Simulation summary

crystal; space group; theory; remark; result
monoclinic strontium monoaluminate (SrAl₂O₄); C2, No. 5; MS-B86bl; -; cell volume V (28 atoms) 401.4 Å³
tetragonal Co₄Ga₃V; P4/mmm, No. 123; PET-OMat-S (machine-learned potential); -; "cell volume V (Z = 1) 96.32 Å³; volume per atom 12.04 Å³"
Heusler Co₂FeSi; -; PBE; -; "unit cell volume 178.7 Å³; number of formula units Z 4; volume per atom 11.17 Å³"
monoclinic GeIrLa₂; P2₁/m, No. 11; PBEsol; -; "unit cell volume 198.5 Å³; number of formula units Z 2; volume per atom 24.81 Å³"
MgGaAsO; Pca21; optPBE-vdW; -; volume of the unit cell (Z = 4) 280.0 Å³
hexagonal H₂PSi₃Th₃; P6̄2m, No. 189; r²SCAN; -; cell volume V (Z = 1) 173.4 Å³
KGdOF2; Pnma; r²SCAN; -; "cell volume (Z = 4) 343.6 Å³; volume per atom 17.18 Å³"
Ag2ZnGeSeTe3; Cm; HSE06; -; "cell volume V 469.6 Å³; number of atoms in the cell 16"
orthorhombic cesium nitridotrioxoosmate(VIII) (CsOsO₃N); Pnma, No. 62; r²SCAN; -; "unit cell volume (24 atoms) 495.4 Å³; volume per atom 20.64 Å³"
Y8Si11; Imm2; r²SCAN; -; unit cell volume (38 atoms) 779.8 Å³
rhombohedral AlGa₂ScSe₆; R3, No. 146; PBE; -; unit cell volume (hexagonal axes, Z = 3) 678.6 Å³
cubic barium metatitanate; -; PBEsol; -; "unit cell volume (5 atoms) 63.86 Å³; volume per atom 12.77 Å³"
hexagonal indium(II) telluride (InTe); P6₃/mmc, No. 194; r2SCAN+rVV10; -; conventional cell volume (8 atoms) 287.4 Å³
SnSi3C2Ge2; P3m1; rVV10; -; "unit cell volume 133.6 Å³; number of formula units Z 1"
orthorhombic Cu₃GeLa₄; Pmm2, No. 25; r²SCAN; -; unit cell volume (8 atoms) 203.2 Å³
Fr5Br2I3; C2/m; PET-MAD-S 1.6 (machine-learned potential); -; "unit cell volume 1135 Å³; number of formula units Z 2"
monoclinic Ni₃SnTe₅; P2/m, No. 10; r²SCAN; -; unit-cell volume (18 atoms) 404.6 Å³
monoclinic Ca₂HfSe₄; P2₁/m, No. 11; PET-OMat-S (machine-learned potential); -; "volume of the conventional unit cell 407.6 Å³; number of formula units Z 2"
monoclinic Cs₂Na₂NpTe₄; C2/m, No. 12; r2SCAN+rVV10; -; cell volume (18 atoms) 688.1 Å³
layered hexagonal scandium(III) nitride; -; PET-OMAD-S+D3(BJ) (machine-learned potential); -; "cell volume V 51.39 Å³; number of formula units Z 2; volume per atom 12.85 Å³"
Ba3CaMg2B3O9F3; R3; PBE+D3; -; "volume of the conventional unit cell (hexagonal axes) 916.0 Å³; number of formula units Z 3"
rhombohedral CsKLiP; R3m, No. 160; SCAN+rVV10; doubtful: it relaxed to a cell whose proportions differ from the given one's by over 8%; "volume of the conventional unit cell (hexagonal axes) 409.0 Å³; number of formula units Z 3"
rhombohedral Mn₃Pd₅Sn₂; R3̄m, No. 166; PBE; -; "volume of the unit cell (hexagonal axes) 979.2 Å³; number of formula units Z 6"
full-Heusler LiPd₂Si; -; HSE06; -; "unit cell volume (16 atoms) 205.3 Å³; volume per atom 12.83 Å³"
triclinic C₉H₁₂O₃; P1̄, No. 2; r2SCAN+rVV10; -; unit-cell volume (Z = 2) 397.0 Å³
beta-Sn3N4; P63/m; PET-MAD-S 1.6 (machine-learned potential); -; volume of the conventional unit cell (14 atoms) 234.5 Å³
tetragonal Ba₂Na₂OTe₂; P4/nmm, No. 129; r2SCAN+rVV10; -; volume of the unit cell (14 atoms) 438.2 Å³
Mg3Ga2AlB6; P3m1; r²SCAN; -; cell volume V (Z = 1) 136.0 Å³
rhombohedral MnSnTe₂; R3̄m, No. 166; r2SCAN+rVV10; -; volume of the unit cell (hexagonal axes, 12 atoms) 337.2 Å³
rhombohedral CdMg₂Se₅Zn₂; R3m, No. 160; PET-OMat-S (machine-learned potential); -; "volume of the conventional unit cell (hexagonal axes) 785.2 Å³; number of formula units Z 3; volume per atom 26.17 Å³"
monoclinic BiCdGaS₄; C2, No. 5; PBEsol; -; "volume of the unit cell 354.2 Å³; number of atoms in the cell 14"
tetragonal BRu₆ScTi; P4/nmm, No. 129; PBEsol; -; "unit-cell volume 244.1 Å³; number of atoms in the cell 18; volume per atom 13.56 Å³"